Calculated properties

Crystal & Space group & Theory & First phonon band gap edge ratio from r2SCAN (upper/lower, 1 when there is no gap) & Zero-point energy E$_{ZP}$ from r2SCAN phonons [meV atom⁻¹] & Phonon entropy at 298 K calculated with r2SCAN [J/(mol K)] \\
\hline
LuNbC$_2$ & R$\bar{3}$m, #166 & r2SCAN, harmonic & 1.35 & 65.2 & 79.2 \\